DFT results

Within r2SCAN+rVV10, Hf2VS6 (space group R-3, #148) is found to have an electron spin polarization in an energy window around EF of 93.04 % and a highest spin moment of any atom of 1.206 μ_B.

Within HSE06, Co7Cu (space group Fm-3m, #225) is found to have an electron spin polarization in an energy window around EF of -21.18 % and a highest spin moment of any atom of 2.168 μ_B.